| formula | symmetry | system | observed | theory | result |
|---|---|---|---|---|---|
| zinc blende AlN | - | - | AlN (phase not stated): refractive index = 2.2 (visible light) | r2SCAN, of the electrons alone, at long wavelengths | linear birefringence 0.000; n 2.063 |
| ZnCaGe₂N₄ | I-4 | at a temperature of 300 K | - | DFT-r2SCAN | lattice contribution to the thermal conductivity parallel to a 13 W/m·K; κ_L,b 13 W/m·K; lattice part of the thermal conductivity along c 12 W/m·K |
| C₃₀H₃₅N₃O₄ | P1 | - | - | r2SCAN+rVV10 | average net Bader charge per C atom 0.18 e; average net Bader charge per H atom 0.08 e; average net Bader charge per O atom -1.16 e; average net Bader charge per N atom -1.25 e |
| VNi₂Ga on top of AlGaN₂(000-1) | - | - | - | DFT-r2SCAN | interface energy per unit area 1.85 J/m² |
| SrMg2Ga6 | Immm | - | - | DFT-r2SCAN | imaginary part of the interband dielectric function at 0.5 eV 36; imaginary part of the interband dielectric function at 0.75 eV 26; imaginary part of the interband dielectric function at 1 eV 16; imaginary part of the interband dielectric function at 1.25 eV 18; imaginary part of the interband dielectric function at 1.5 eV 25; imaginary part of the interband dielectric function at 2 eV 39 |
| CeFr₃F₆ | C2/m | - | - | r2SCAN+U | electron DOS mass m_de 0.37 m_0; effective density of states for electrons at T = 300 K 5.6e+18 per cm³; energy of the next same-spin conduction band above the lowest conduction band 0.69 eV; energy separation to the opposite-spin conduction band minimum 0.02 eV; DOS effective mass m*_DOS (holes) 27 m_0; valence band effective density of states N_v at 300 K 3.5e+21 per cm³ |
| CsK2Sb | Fm-3m | - | - | DFT-HSE06 | HSE06 hole effective mass along the lightest direction 1.04 m_0; HSE06-calculated hole mass m_h along the highest-mass direction 1.04 m_0; smallest HSE06 direct gap between the top two valence bands near the band edge 0.00 eV; assured HSE06 hole DOS effective mass 2.58 m_0 |
| VTl₂NaBr₆ | R-3 | - | - | DFT-HSE06 | max. abs. magnetic moment per V atom (within atomic spheres) 1.83 μB |